Q: What does hybrid DFT (HSE06) give for K2SrZn2SeS3 (Cm, No. 8)?
A: The mean atomic volume is 26.6 Å3/atom.

Task: estimate the DFT (r2SCAN) result for Pa2Pt4BeSi3 (P-4m2, No. 115).
Answer: hyperbolic spectral bandwidth Δ(ħω) 0.00 eV and mean imaginary part of the interband dielectric function from 800 to 2500 nm 31

Q: What does r2SCAN+rVV10 shifted to the HSE06 gap give for Ba4ZrAs4 (P4_2/nmc, No. 137)?
A: The theoretical onset–gap separation (E_onset − E_gap) is 0.13 eV, the direct optical absorption onset E_onset at 10 μm⁻¹ is 2.01 eV, the α_dir(589 nm) is 16 per μm and the η_max of an ideal 0.5 μm thick solar cell (direct transitions only) is 28.4 %.

Task: estimate the DFT (r2SCAN) result for Ti2NbZnN (P4/mmm, No. 123).
Answer: B0 186 GPa

Task: estimate the DFT (r2SCAN) result for NiFeHf3Mo17S39 (P1).
Answer: mean atomic volume 18.9 Å3/atom

Q: What does r2SCAN+rVV10 give for a film of rhombohedral BaTiO3 (11-20) on orthorhombic YScO3 (001)?
A: The work of separation is 2.73 J m-2, the minimum atom–atom distance between film and substrate is 2.05 Å and the dipole-induced potential shift at the interface is -0.23 eV.

Q: What does HSEsol give for filled skutterudite EuOs4Sb12?
A: The unit cell dimension a is 9.247 Å.
In experiments on it, a = 9.319 Å (filled skutterudite).

Task: estimate the DFT (r2SCAN) result for MoFeNiRh (I-4m2).
Answer: net magnetization 0.66 μB per atom

Q: What does DFT-PBEsol give for NaHgTe (C2/m, No. 12)?
A: The average distance from the Te site to its first coordination shell is 2.693 Å.

Task: estimate the DFT (r2SCAN) result for Cr3Fe (Cmmm).
Answer: mean imaginary part of the interband dielectric function from 800 to 2500 nm 33

Task: estimate the r2SCAN+rVV10, harmonic result for Ba3Zn2As4 (C2/m).
Answer: r2SCAN rms vibrational amplitude of Zn per Cartesian direction at 298 K 0.108 Å

Task: estimate the r2SCAN+rVV10 result for ordered Mg0.8Cd0.2Se (P3m1, No. 156).
Answer: electron band mass 0.28 m_e